DFT results

Formula & Space group & Method & Conventional cell volume (Z = 2) [Å³] \\
\hline
Co1 Nb1 Pd1 & Imm2, orthorhombic & r²SCAN & 86.34 \\